Computed values

According to WC, HfCoSi (F4̄3m) has a net moment of 0.34 μB per formula unit.